DFT results

Pb31VSe32 (space group Pm-3m)
functional: DFT-LDA
largest atomic moment: 2.28 μB
magnetisation: 0.02 T
size of the spin polarisation at Fermi level: 68 %
lead of parallel spins over the best other order: 5 meV per magnetic atom

Li2Fe5Si5O16 (space group P1)
functional: r2SCAN+U
remark: the magnetic order is undecided
largest atomic moment: 3.36 μB
magnetisation: 0.13 T
lead of parallel spins over the best other order: -15 meV per magnetic atom

MoN2Ti (space group P-6m2, no. 187)
functional: r2SCAN meta-GGA
remark: the magnetic order is undecided
largest atomic moment: 0.16 μB
magnetisation: 0.10 T
size of the spin polarisation at Fermi level: 24 %
lead of parallel spins over the best other order: 0.0 meV per magnetic atom

HfIn14Sb15 (space group I-4)
functional: r2SCAN+rVV10
remark: the magnetic order is undecided
largest atomic moment: 0.38 μB
magnetisation: 0.01 T
size of the spin polarisation at Fermi level: 85 %
lead of parallel spins over the best other order: 0.0 meV per magnetic atom

GaMg2Mn3 (space group R-3m, no. 166)
functional: r2SCAN meta-GGA
largest atomic moment: 3.71 μB
magnetisation: 0.00 T
size of the spin polarisation at Fermi level: 0.00 %
lead of parallel spins over the best other order: -89 meV per magnetic atom

BiEuPb2 (space group P4/mmm, no. 123)
functional: r2SCAN+rVV10
largest atomic moment: 6.88 μB
magnetisation: 0.00 T
size of the spin polarisation at Fermi level: 0.00 %
lead of parallel spins over the best other order: -25 meV per magnetic atom

HfO4Rh (space group P21/m, no. 11)
functional: r2SCAN meta-GGA
largest atomic moment: 0.46 μB
magnetisation: 0.00 T
lead of parallel spins over the best other order: -2.5 meV per magnetic atom

O4SbV (space group I41md, no. 109)
functional: r2SCAN+U
largest atomic moment: 1.53 μB
magnetisation: 0.35 T
lead of parallel spins over the best other order: 2 meV per magnetic atom